With PBEsol+D3(BJ), we obtain for SnGa2Al2Sb2Te in C2 a unit cell volume (Z = 2) of 454.5 Å³ and a volume per atom of 28.40 Å³.